Simulation summary

- monoclinic BaGeP (P21/m, monoclinic): r2SCAN+rVV10 plasma frequency 2.87 eV, rms Fermi velocity 4.78 ×10⁵ m/s, resistivity times mean free path 32.3 ×10⁻¹⁶ Ω m², lowest plasma frequency 1.84 eV, highest plasma frequency 4.05 eV, resistivity times mean free path along best axis 18.2 ×10⁻¹⁶ Ω m²
- Y2Cr4Al3C3 (C2/c): r2SCAN meta-GGA plasma frequency 1.35 eV, rms Fermi velocity 1.56 ×10⁵ m/s, resistivity times mean free path 48.9 ×10⁻¹⁶ Ω m², lowest plasma frequency 1.18 eV, highest plasma frequency 1.45 eV, resistivity times mean free path along best axis 43.1 ×10⁻¹⁶ Ω m²
- Sc5Ni4Al (P4/mmm): r2SCAN meta-GGA plasma frequency 5.03 eV, rms Fermi velocity 5.06 ×10⁵ m/s, resistivity times mean free path 10.2 ×10⁻¹⁶ Ω m², lowest plasma frequency 4.32 eV, highest plasma frequency 5.35 eV, resistivity times mean free path along best axis 8.99 ×10⁻¹⁶ Ω m²
- tetragonal Dy2Au2Sn (P42/mnm, tetragonal): r2SCAN meta-GGA plasma frequency 3.41 eV, rms Fermi velocity 5.37 ×10⁵ m/s, resistivity times mean free path 25.0 ×10⁻¹⁶ Ω m², lowest plasma frequency 2.84 eV, highest plasma frequency 4.33 eV, resistivity times mean free path along best axis 14.9 ×10⁻¹⁶ Ω m²
- orthorhombic ScPtCu2 (Pmmn, orthorhombic): r2SCAN meta-GGA plasma frequency 4.65 eV, rms Fermi velocity 5.49 ×10⁵ m/s, resistivity times mean free path 13.3 ×10⁻¹⁶ Ω m², lowest plasma frequency 4.02 eV, highest plasma frequency 5.01 eV, resistivity times mean free path along best axis 11.4 ×10⁻¹⁶ Ω m²
- orthorhombic CaAg2In4 (Pnma, orthorhombic): r2SCAN meta-GGA plasma frequency 3.99 eV, rms Fermi velocity 6.61 ×10⁵ m/s, resistivity times mean free path 21.9 ×10⁻¹⁶ Ω m², lowest plasma frequency 2.88 eV, highest plasma frequency 5.11 eV, resistivity times mean free path along best axis 13.7 ×10⁻¹⁶ Ω m²
- monoclinic La2NiGe2 (C2/m, monoclinic): r2SCAN meta-GGA plasma frequency 1.42 eV, rms Fermi velocity 2.33 ×10⁵ m/s, resistivity times mean free path 62.1 ×10⁻¹⁶ Ω m², lowest plasma frequency 0.99 eV, highest plasma frequency 1.60 eV, resistivity times mean free path along best axis 49.0 ×10⁻¹⁶ Ω m²
- AgCuO2 (C2/m): r2SCAN meta-GGA plasma frequency 0.71 eV, rms Fermi velocity 1.37 ×10⁵ m/s, resistivity times mean free path 148 ×10⁻¹⁶ Ω m², lowest plasma frequency 0.44 eV, highest plasma frequency 0.90 eV, resistivity times mean free path along best axis 96.6 ×10⁻¹⁶ Ω m²
- trigonal SrMgCu2Zn2 (P-3m1, trigonal): r2SCAN meta-GGA plasma frequency 5.87 eV, rms Fermi velocity 8.04 ×10⁵ m/s, resistivity times mean free path 12.3 ×10⁻¹⁶ Ω m², lowest plasma frequency 3.39 eV, highest plasma frequency 6.78 eV, resistivity times mean free path along best axis 9.60 ×10⁻¹⁶ Ω m²
- orthorhombic Ti2Co3Ir3 (Pmmm, orthorhombic): r2SCAN meta-GGA plasma frequency 4.03 eV, rms Fermi velocity 3.56 ×10⁵ m/s, resistivity times mean free path 11.9 ×10⁻¹⁶ Ω m², lowest plasma frequency 3.56 eV, highest plasma frequency 4.54 eV, resistivity times mean free path along best axis 8.97 ×10⁻¹⁶ Ω m²
- hexagonal ThNiIn (P-62m, hexagonal): r2SCAN meta-GGA plasma frequency 2.85 eV, rms Fermi velocity 3.56 ×10⁵ m/s, resistivity times mean free path 23.3 ×10⁻¹⁶ Ω m², lowest plasma frequency 2.43 eV, highest plasma frequency 3.54 eV, resistivity times mean free path along best axis 14.7 ×10⁻¹⁶ Ω m²
- tetragonal Ba4Hg3In (I4/mmm, tetragonal): r2SCAN meta-GGA plasma frequency 3.68 eV, rms Fermi velocity 5.38 ×10⁵ m/s, resistivity times mean free path 20.7 ×10⁻¹⁶ Ω m², lowest plasma frequency 3.61 eV, highest plasma frequency 3.71 eV, resistivity times mean free path along best axis 20.1 ×10⁻¹⁶ Ω m²